DFT results

CoZn$_7$ in Fm$\bar{3}$m, cubic
functional: r²SCAN
average spin moment per Co atom including induced moments: 1.08 Bohr magnetons

FePtP in P4/nmm, tetragonal
functional: r²SCAN
remark: The state that began with all its spins parallel has moments of quite other sizes, and lies 54 meV per spin above this order in r2SCAN, which is far less than in the model. So its spins don't follow the model, and none of these values can be relied on
average spin moment per Fe atom including induced moments: 1.64 Bohr magnetons

double perovskite Nd$_2$CoMnO$_6$
functional: r2SCAN+U
average spin moment per Co atom including induced moments: 3 Bohr magnetons
average spin moment per Mn atom including induced moments: 3 Bohr magnetons

copper(II) tetracyanidoborate in C2/m, monoclinic
functional: r2SCAN+rVV10
average spin moment per Cu atom including induced moments: 1 Bohr magnetons